Calculated properties

Pd2NiSb4 (R-3m) by DFT (PBEsol) -> unit cell volume (hexagonal axes) 432.9 Å³, number of formula units Z 3
InB3P2Sb2 (C2) by PET-OMat-S (machine-learned potential) -> unit cell volume (16 atoms) 286.9 Å³
CaZnFe4O8 (R3m) by DFT (r2SCAN) -> unit cell volume (hexagonal axes, 42 atoms) 470.4 Å³, volume per atom 11.20 Å³
SmScO$_3$ (Pnma) by BEEF-vdW -> unit cell volume (Z = 4) 260.8 Å³
Zn$_4$HfSiO$_8$ (I-4) by MACE-MPA-0 (machine-learned potential) -> unit cell volume 361.6 Å³, number of formula units Z 2
Ru$_7$Pt (P-6m2) by DFT (r2SCAN) -> unit cell volume 110.3 Å³, number of formula units Z 1, volume per atom 13.78 Å³
BP (P6$_3$/mmc) by rev-vdW-DF2 -> unit cell volume 63.39 Å³, number of formula units Z 2, volume per atom 15.85 Å³
KMoO2N (Cm) by DFT (r2SCAN) -> unit cell volume 147.1 Å³, number of formula units Z 2
Sr2GaSi (Amm2) by DFT (r2SCAN) -> unit cell volume (8 atoms) 235.4 Å³, volume per atom 29.42 Å³
Ti$_4$AgAl$_3$ (Pmmm) by rev-vdW-DF2 -> unit cell volume 129.2 Å³, number of atoms in the cell 8
Mo (Fddd) by OFR2 -> unit cell volume (8 atoms) 125.8 Å³, volume per atom 15.73 Å³
HgPbS$_2$ (P-4m2) by hybrid DFT (HSE06) -> unit cell volume (4 atoms) 122.5 Å³, volume per atom 30.63 Å³
Ti$_3$Ta$_3$C$_4$ (P3m1) by DFT (r2SCAN) -> unit cell volume 128.3 Å³, number of atoms in the cell 10
In$_2$PAs (P3m1) by DFT (r2SCAN) -> unit cell volume 216.7 Å³, number of formula units Z 2
Sr$_3$Ge$_4$O$_{12}$ (Im-3m) by DFT (r2SCAN) -> unit cell volume (Z = 2) 432.8 Å³
Co3Pd3Ni (R3m) by DFT (PBEsol) -> unit cell volume (hexagonal axes, Z = 3) 260.6 Å³